| compound | space group | method | result |
|---|---|---|---|
| In2TiO5 | Cmcm | DFT-PBEsol | conventional cell volume 426.2 Å³; number of formula units Z 4; volume per atom 13.32 Å³ |
| sulvanite Cu3NbSe4 | P-43m | RPBE | cell volume V 198.3 Å³; number of atoms in the cell 8 |
| Y2CI2 | P-3m1 | DFT-HSE06 | volume of the unit cell 145.1 Å³; number of atoms in the cell 5; volume per atom 29.01 Å³ |
| GaCuS2 | P3m1 | DFT (LDA) | unit cell volume 65.16 Å³; number of atoms in the cell 4 |
| Ti2MoVN4 | P3m1 | DFT-PBEsol | cell volume (8 atoms) 74.71 Å³ |
| Al7Mo | Pm-3 | EAM (force field) | unit-cell volume (Z = 1) 140.0 Å³ |
| LiInHf2O6 | R3 | DFT-PBEsol | unit-cell volume (hexagonal axes) 361.4 Å³; number of formula units Z 3; volume per atom 12.04 Å³ |
| chalcopyrite AgInSe2 | I-42d | SevenNet-0 (machine-learned potential) | cell volume (Z = 4) 465.5 Å³; volume per atom 29.09 Å³ |
| SbSI | P3m1 | PBEsol+D3(BJ) | unit cell volume 84.02 Å³; number of atoms in the cell 3 |
| CdZn7O8 | Cm | DFT-HSE06 | unit cell volume 397.8 Å³; number of formula units Z 2; volume per atom 12.43 Å³ |
| ScInGa2O6 | R3 | MACE-MPA-0+D3(BJ) (machine-learned potential) | cell volume V (hexagonal axes) 329.4 Å³; number of atoms in the cell 30 |
| cubic VFeSb | - | DFT-r2SCAN | unit-cell volume (12 atoms) 200.9 Å³; volume per atom 16.74 Å³ |